Simulation summary

| Crystal | Space group | System | Functional | Theoretical min. direct gap [eV] |
|---|---|---|---|---|
| KHI2 | I4/mcm | (100) surface, 11.8 Å film | LDA | 3.716 |
| AlSiO3 | P-31m | (10-10) surface, 4.1 Å film | HISS | 5.129 |